We ran DFT-HSE06 on Na₃As in #194 and found that its calculated minimum direct energy gap is 0.74 eV and its calculated Eg (with SOC) is 0.67 eV.